First-principles data

HSE06 + SOC gives positive charge carriers (holes) in LiNbO3-type ZnTiO$_{3}$ (R3c, rhombohedral) a maximum PF/τ at 300 K of 13 ×10¹⁰ W/(m K² s), a maximum PF/τ at 600 K of 37 ×10¹⁰ W/(m K² s) and a maximum PF/τ at 900 K of 52 ×10¹⁰ W/(m K² s).
r2SCAN meta-GGA gives rhombohedral Ba$_{7}$Zr(BO$_{3}$)$_{6}$ (R-3, rhombohedral) (at 300 K) a median phonon mean free path for heat conduction of 12 nm, a median group speed of heat-conducting phonon modes of 2.0 km s⁻¹ and a median τ of heat-carrying phonons of 6.7 ps.